DFT results

r²SCAN predicts that Ti₃NbGaGe₇ (Imm2, #44) has an atomic volume of 16.1 Å3/atom.

r2SCAN+rVV10 with HSE06 band edges predicts that a Te-on-Cd antisite defect in hexagonal CdTe has a N_unpaired (q = +2) of 0.00, a N_unpaired (q = +1) of 1, a N_unpaired (q = 0) of 0.00, a N_unpaired (q = -1) of 1 and a N_unpaired (q = -2) of 0.00.

r2SCAN+rVV10 predicts that orthorhombic Ca₂SnO₄ (101)/orthorhombic perovskite BaTiO₃ (010) has a work of separation (WoS) of 1.27 J/m2, a closest atomic contact across the interface of 1.86 Å and a potential step due to the interface dipole of -0.973 eV.

LDA gives MgBeZn2Se4 (P3m1) a calculated band gap of 1.67 eV.

r2SCAN+rVV10 gives ZrSn₂S₂Se₄ (Cm, #8) (at 4 GPa) a calculated band gap of 0.35 eV.

r²SCAN gives amorphous Ta0.6Si0.4O2.3 on monolayer MoTe2 (remark: a learned potential made the glass; this method failed its lab check) an insulator mass density ρ of 5.042 g cm⁻³ and an insulator ε_∞ of 3.119.

r2SCAN+rVV10 with HSE06 band edges predicts that Pb₂Ti₃O₈ (C2/m, #12) has a Fermi-level limit for hole doping measured upward from the top of the valence band of 0.45 eV and an n-type doping limit (E_CBM − E_F) of 0.55 eV.

PET-OMat-S (machine-learned potential) gives UFeAl (P6̄2m, #189) an atomic volume of 16.4 Å3/atom.

r²SCAN gives TiW₂Sn (Ama2, #40) (remark: doubtful) an electron-phonon interaction constant lambda of 0.246 and an electron mean free path (EMFP) at room temperature of 6.952 nm.

r²SCAN gives Zr₂AlSi₂ (Immm, #71) an interband ε_2 at 3 eV of 17 and an interband ε_2 at 5 eV of 13.

r²SCAN gives Cs₃HgCd₂F₉ (P3̄m1, #164) an energy separation ΔE to the next valence band of 0.00 eV.

r2SCAN with HSE06 band edges predicts that LaPt₂/InGaAs₂ (001) (remark: this method failed its lab check) has a φ_Bn of -0.34 eV and a φ_Bp of 0.86 eV.

r²SCAN predicts that Mg2Al3TiS8 (R-3m) (at 600 K) has a lattice thermal conductivity (κ_l) along [100] of 3.8 W/mK, a lattice thermal conductivity κ_l in the b direction of 3.8 W/mK and a c-axis lattice thermal conductivity of 3.7 W/mK.

r²SCAN gives CoPd3Pt4 (I4/mmm) a spontaneous magnetization of 0.48 T and a degree of spin polarisation at the Fermi energy of -36 %.

HSE06+D3 gives AsS₂ (C2/m, #12) (+2% uniaxial strain along [010], other dimensions held) a conduction-band effective mass of 0.55 m0.

r²SCAN predicts that MgRuO₄ (P2/c, #13) (at 600 K) has a cubic anharmonicity of the forces at classical thermal amplitudes as a percentage of the harmonic term of 22, a percentage of the inverse lifetime of heat-carrying phonons due to four-phonon collisions of 10 and a percent of lattice heat conduction due to interband phonon tunneling of 14.

evGW0 predicts that SiClF₃ (P2₁, #4) has a calculated band gap of 11.48 eV.

HSE06 predicts that electrons in the conduction band of SmRh₃C (Pm3̄m, #221) has a S (300 K, doping 1e+18 cm⁻³) of -6 uV/K, a S (300 K, doping 1e+19 cm⁻³) of -6 uV/K, a S (300 K, doping 1e+20 cm⁻³) of -6 uV/K and a S (300 K, doping 1e+21 cm⁻³) of -7 uV/K.

r²SCAN predicts that tetragonal Fe₃B (I4̄, #82) has a plasma frequency of 3.16 eV, a root-mean-square Fermi velocity of 2.71 ×10⁵ m/s, a λ × ρ_0 of 17.5 ×10⁻¹⁶ Ω m², a smallest principal plasma frequency of 3.08 eV, an ω_p,max of 3.32 eV and a product of resistivity and electron mean free path along the most favourable axis of 17.1 ×10⁻¹⁶ Ω m².

HSE06 predicts that Ta₁₅NbW₁₆O₈₇Te (R3m, #160) has a calculated band gap of 2.31 eV.

r2SCAN+rVV10 predicts that Cs₃GaU₃S₈ (R3̄m, #166) has an atomic volume of 31.0 Å3/atom.

r²SCAN predicts that the (111) face of TaMnIrPt (Pmmm, #47) (TaMnIrPt-terminated, with TaMnIrPt beneath) has a perpendicular relaxation of the outermost tantalum atoms away from the slab's central plane of -0.02 Å, a perpendicular relaxation of the outermost manganese atoms away from the slab's central plane of 0.20 Å, a perpendicular relaxation of the outermost platinum atoms away from the slab's central plane of -0.01 Å and a perpendicular relaxation of the outermost iridium atoms away from the slab's central plane of -0.09 Å.

HSE06 predicts that TlCdRhCl6 (P312) (+0.5% biaxial strain in the (10-10) plane) has a lowest optical phonon frequency at Γ (imaginary shown as negative) of 29.17 cm-1.

r2SCAN+U gives Sr4Cr3O10 (I4/mmm) a G of 71.8 GPa, a Young's modulus of elasticity of 187 GPa, a Poisson's ratio of 0.30, a ρ of 5.46 g cm⁻³, a B of 158 GPa and an elastic anisotropy index Aᵁ of 1.4.

r2SCAN+rVV10 gives SrSnSe₃ (P2₁/c, #14) a convex hull distance ΔE_hull of 85 meV/atom, a cohesive energy of 3.84 eV per atom, a ρ of 5.22 g cm⁻³ and a formation energy per atom including spin-orbit coupling of -1.133 eV per atom.

r²SCAN gives La₄IrO₇ (C2/m, #12) (remark: with spin-orbit coupling) an energy above the convex hull of competing phases of 62 meV/atom.

r²SCAN gives WRh8 (I4/mmm) a bulk modulus K of 288 GPa.

HSE06 gives BiSiAsO5 (P-1) a calculated band gap of 4.84 eV.

r²SCAN predicts that YNi₃CuAl (P2/m, #10) has a calculated band gap of 0.00 eV.

r2SCAN shifted to the HSE06 gap gives K₆TcF₁₂ (P1̄, #2) a refractive index n at 28° from [010] (λ = 589 nm) of 1.27, a n at 589 nm along the indicatrix axis 20° from the crystallographic c axis of 1.41 and a real part of the refractive index at 589 nm with the electric field 22° off the a axis of 1.48.

r²SCAN gives Li2TaO3 (C2) a ρ of 7.31 g cm⁻³, an energy above the convex hull of competing phases of 9 meV/atom and a cohesive energy of 5.93 eV per atom.

r²SCAN gives Sc2Zr3Ni2 (C2/m) a real dielectric function ε_1(633 nm) of -2.0 and an ε_2 at 633 nm of 23.